First-principles data

With DFT (LDA), we obtain for MoV₂Ge₂ (No. 127) a unit cell volume (Z = 2) of 137.9 Å³ and a volume per atom of 13.79 Å³.
Calculations on ordered Zr₀.₅Ti₀.₅O₂ (No. 26) with DFT-HSE06 yield a unit cell volume (12 atoms) of 155.2 Å³.
Calculations on Al₅CuNi₂ (No. 44) with EAM (force field) yield a unit cell volume (16 atoms) of 237.8 Å³ and a volume per atom of 14.86 Å³.
With PET-OMAD-S (machine-learned potential), we obtain for ordered Sn₀.₅Ge₀.₅ (No. 187) a unit cell volume (4 atoms) of 114.1 Å³ and a volume per atom of 28.53 Å³.
With MACE-MPA-0 (machine-learned potential), we obtain for LaBiIn2O6 (R32) a unit cell volume (hexagonal axes) of 431.2 Å³ and a number of formula units Z of 3.
Calculations on GaCu₂PtSc₄ (No. 166) with DFT-r2SCAN yield a unit cell volume (hexagonal axes) of 421.8 Å³ and a number of formula units Z of 3.
With DFT (LDA), we obtain for SnAs₂O₇ (No. 14) a unit cell volume (Z = 4) of 511.3 Å³ and a volume per atom of 12.78 Å³.
Calculations on CrNb₄CN₄ (No. 107) with SevenNet-l3i5 (machine-learned potential) yield a unit cell volume (20 atoms) of 219.0 Å³.
Calculations on C21H14O2S (P21) with r2SCAN+rVV10 yield a unit cell volume (Z = 2) of 760.0 Å³.
Calculations on Ba₂GeS₄ (No. 62) with r2SCANh yield a unit cell volume (Z = 4) of 769.4 Å³.
Calculations on Al₇Si₄As₇ (No. 156) with DFT-r2SCAN yield a unit cell volume of 401.4 Å³, a number of atoms in the cell of 18 and a volume per atom of 22.30 Å³.
Calculations on Cu₄PdSb (No. 216) with DFT-PBEsol yield a unit cell volume of 325.7 Å³ and a number of atoms in the cell of 24.
Calculations on GaCuMg₄ (No. 15) with DFT-r2SCAN yield a unit cell volume of 462.7 Å³, a number of atoms in the cell of 24 and a volume per atom of 19.28 Å³.
Calculations on wurtzite-stannite Cu2ZnGeS4 (Pmn21) with r2SCAN+rVV10 yield a unit cell volume of 293.1 Å³ and a number of atoms in the cell of 16.
With DFT-PBEsol, we obtain for TiO2 (P42/nmc) a unit cell volume of 57.99 Å³ and a number of atoms in the cell of 6.
With DFT-r2SCAN, we obtain for Sn₂Zn₃Pt₂ (No. 194) a unit cell volume of 254.2 Å³ and a number of atoms in the cell of 14.
Calculations on TaFeLaBaO₆ (No. 82) with SCAN+rVV10 yield a unit cell volume (Z = 2) of 260.8 Å³.
With PET-OMat-S (machine-learned potential), we obtain for MgPbSSe (No. 12) a unit cell volume of 459.9 Å³ and a number of formula units Z of 4.
Calculations on VMoSe₄ (No. 51) with HSE06+D3(BJ) yield a unit cell volume (12 atoms) of 221.7 Å³ and a volume per atom of 18.48 Å³.
With PET-MAD-S 1.6 (machine-learned potential), we obtain for AuAgK₄Sb₂ (No. 12) a unit cell volume of 544.1 Å³, a number of atoms in the cell of 16 and a volume per atom of 34.01 Å³.
With DFT-r2SCAN, we obtain for CuHoGe (No. 186) a unit cell volume (6 atoms) of 110.5 Å³.
With r2SCAN+rVV10, we obtain for Ag₃Rb₂BH₄ (No. 143) a unit cell volume of 203.0 Å³, a number of formula units Z of 1 and a volume per atom of 20.30 Å³.
Calculations on L12 Pd₃Y (No. 221) with DFT-PBEsol yield a unit cell volume (Z = 1) of 66.76 Å³.
With DFT-r2SCAN, we obtain for SnMg₂SiO₆ (No. 146) a unit cell volume (hexagonal axes, 30 atoms) of 298.4 Å³.
Calculations on Cu₃Bi₃Tl₄O₈ (No. 1) with r2SCAN+rVV10 yield a unit cell volume of 334.4 Å³, a number of formula units Z of 1 and a volume per atom of 18.58 Å³.
With DFT-r2SCAN, we obtain for Co4HfAl3 (Im-3m) a unit cell volume (Z = 2) of 199.7 Å³.
Calculations on IrSnNb₆ (No. 200) with DFT-PBEsol yield a unit cell volume of 138.7 Å³, a number of formula units Z of 1 and a volume per atom of 17.34 Å³.
With DFT-PBE, we obtain for rock-salt InSe a unit cell volume of 208.0 Å³ and a number of formula units Z of 4.
With DFT-r2SCAN, we obtain for ScW2Al4 (I4/mmm) a unit cell volume of 230.8 Å³ and a number of formula units Z of 2.
With DFT-PBE, we obtain for WO₃ (No. 183) a unit cell volume of 187.2 Å³, a number of atoms in the cell of 12 and a volume per atom of 15.60 Å³.
Calculations on TiSnS2Se2 (P-3m1) with HSE06+D3(BJ) yield a unit cell volume (Z = 1) of 128.2 Å³ and a volume per atom of 21.37 Å³.
With DFT-r2SCAN, we obtain for FeLi₄N₂ (No. 71) a unit cell volume of 173.3 Å³ and a number of formula units Z of 2.